Calculated properties

With DFT (r2SCAN), we obtain for orthorhombic MgSe2O5 (Pbcn) an average ħω_LO of 61 meV.